DFT results

trigonal Cl6 Mg2 Pb1 (space group #162) | r2SCAN+rVV10 | convex hull distance ΔE_hull: 23 meV/atom | cohesive energy (E_coh): 3.57 eV per atom | ρ_calc: 3.49 g/cm³ | heat of formation with spin-orbit effects included: -1.915 eV per atom
trigonal Al1 As4 Ga1 In2 (space group #156), germanium dopant on an indium site (site 1 of 2), site fraction 1/8 | PBEsol+D3(BJ) (remark: doubtful: it includes the strain energy of another functional's geometry) | substitution energy E_sub: 0.76 eV
R-3c FeBO3(0001) on P63/mmc BN(0001) | r2SCAN+rVV10 | ideal work of separation: 0.288 J/m² | d_min (film–substrate): 2.90 Å | potential step due to the interface dipole: 0.338 eV
orthorhombic Ga4 Ni1 Y1 (space group #63) | DFT (r2SCAN) | elastic stiffness constant C44: 44.4 GPa | elastic stiffness constant C55: 68.9 GPa | elastic stiffness constant C66: 50.9 GPa
trigonal Co1 Nb2 (space group #164), (0001) in-plane biaxial strain of -2% | DFT (r2SCAN) | density of states N(E) averaged over approximately EF ± 0.2 eV: 0.755 states/eV per atom | degree of spin polarisation around EF: 31.32 % | largest atomic spin magnetic moment: 1.443 μ_B
monoclinic Cs1 F1 O7 P2 Si1 (space group #4), fluorine on the oxygen site, Wyckoff position 2a (0.3, 0.39, 0.41) | r2SCAN with HSE06 band edges | transition level ε(−/+) measured from the VBM: 4.31 eV | transition level ε(−/+) measured down from the CBM: 2.96 eV
a-Sb12Ge11Se77 | DFT (r2SCAN) (remark: a learned potential made the glass) | dielectric constant κ (static): 10.967
hexagonal Au1 F2 Rb1 (space group #194) | DFT (r2SCAN) | volume: 25.8 Å³/atom